Calculated properties

According to r²SCAN+rVV10, Li3Pa2PuTe6 (space group C2/m) has a computed minimum vertical gap between the valence and conduction bands of 0.13 eV.